First-principles data

[r²SCAN+rVV10 with HSE06 band edges] 2H-WSe2 in P63/mmc, hexagonal, B_Se defect, at the chemical potential limit most favorable to the defect: defect formation energy at the valence band maximum (q = -1) = 3.42 eV
[r²SCAN + SOC] Sc2WFe3 in P63/mmc, hexagonal: m_orb(Sc) for M ∥ a = 0.001 μ_B, m_orb(Fe) for M ∥ a = 0.059 μ_B
[DFT-r2SCAN] Y3Rh5Si2 in P4/mbm, tetragonal: elastic constant C11 = 217 GPa, elastic constant C12 = 96.3 GPa, elastic constant C13 = 97.8 GPa, elastic constant C33 = 267 GPa, elastic constant C44 = 65.8 GPa, elastic constant C66 = 75.1 GPa
[DFT-r2SCAN] ScTi5Fe6 in Immm, orthorhombic: interband contribution to ε2 at 3 eV = 32, interband contribution to ε2 at 5 eV = 11
[r²SCAN+rVV10] Cu2HgSiTe3S in Cm, monoclinic, electron trapped by its own lattice distortion (remark: no self-trapped carrier was found): polaron stabilization energy = 0.00 eV
[DD-RSH-CAM] double perovskite Ba2MgWO6 in Fm-3m, cubic, Va_O defect (remark: further charges may be stable): (+2/+1) charge transition level above the VBM = 4.07 eV, (+2/+1) charge transition level below the CBM = 1.45 eV, (+1/0) charge transition level above the VBM = 4.78 eV
[r²SCAN+rVV10] amorphous Hf80Al20 oxide (remark: a learned potential made the glass): ε∞ = 4.15, εs = 17.9
[DFT-HSE06] Sr2MnSnSe5 in Cmc21: calculated direct gap Eg^dir = 0.71 eV, calculated band gap in the presence of spin-orbit coupling = 0.67 eV
[HSE03+SOC] LiCu3 in I4/mmm: calculated E_gap = 0.0 eV
[r²SCAN+U] Ag3CrF8 in C222, orthorhombic: slope of ln(magnetic moment) vs. ln(volume) = 0.38, bulk modulus (K) = 28.4 GPa
[r²SCAN+U] MgMn2V2O8 in Amm2, orthorhombic, for T = 600 K: size of cubic forces relative to harmonic forces in per cent for classical thermal motion = 22, four-phonon percentage of the total scattering rate of heat-carrying phonons = 18, wave-like tunneling share of κL in percent = 33
[DFT-r2SCAN] Cd2Sn2SSe3 in P3m1, trigonal: me* = 0.70 m_0
[DFT-r2SCAN] Ti2AgC in P-3m1, trigonal: net spin moment = 0.0 μB/atom
[DFT-r2SCAN] Mn4OsPd3 in I4mm, tetragonal: elastic shear modulus = 72 GPa, Young's modulus E = 186 GPa
[r²SCAN+rVV10] I4/mmm Ba4Sb2O (001)/Aem2 Bi2TeO5 (100) junction: W_sep = 0.62 J m⁻², d_min (film–substrate) = 2.64 Å, interface dipole barrier = -0.37 eV
[DFT-r2SCAN] La3RhPd2 in Cmmm, orthorhombic: mean net atomic charge of La from Bader analysis = 1.37 e, mean net atomic charge of Rh from Bader analysis = -1.49 e, mean net atomic charge of Pd from Bader analysis = -1.31 e
[DFT-r2SCAN] ZrNb3Co8 in P3m1, trigonal: Js = 0.89 T, spin polarization at the Fermi level = -18 %
[r²SCAN+rVV10] Ag2MgP2S6 in C2/c, monoclinic: layer thickness d (between outermost atomic centres) = 3.45 Å, interlayer d-spacing of the bulk = 6.59 Å, distance of closest approach between atoms of different layers = 3.35 Å
[DFT-r2SCAN] Ba2Eu(AsO4)2 in R-3m, rhombohedral: E above hull = 42 meV per atom, atomization energy per atom = 5.15 eV atom⁻¹, mass per unit volume = 5.89 g cm⁻³
[HSE06 + SOC] MgZn2As2 in P-3m1, electrons: 900 K Seebeck coefficient when doped to 1e+18 carriers per cubic centimeter = -335 uV/K, 900 K Seebeck coefficient when doped to 1e+19 carriers per cubic centimeter = -376 uV/K, 900 K Seebeck coefficient when doped to 1e+20 carriers per cubic centimeter = -205 uV/K, 900 K Seebeck coefficient when doped to 1e+21 carriers per cubic centimeter = -81 uV/K
[r²SCAN+rVV10] Im-3m Ta(110) on P-43m Cu3VSe4(110) (remark: this method failed a lab check: work of separation): W_sep = 2.66 J m⁻²
[HSE06 + SOC] In0.5625Ga0.4375As0.875P0.125/In0.5625Al0.4375P on InP(001): valence band discontinuity ΔEv (positive if higher in the first layer) = 0.481 eV, calculated energy gap of the first layer = 0.707 eV
[DFT-r2SCAN] CrRh2 in Immm, orthorhombic (remark: not the ground state; doubtful: a missing or small moment may come from starting with too little spin, or none; without LO-TO splitting): highest phonon wavenumber at q = 0 (without LO–TO splitting) = 238 cm^-1
[DFT-PBEsol] TiPd2In in P4/mmm: mean atomic volume = 16 Å3/atom